First-principles data

r²SCAN gives SnGaAg2La (P4/nmm) a ΔHf of -0.46 eV/atom.
r²SCAN gives Ga5Pd (P21/m) a ΔHf of -0.20 eV/atom.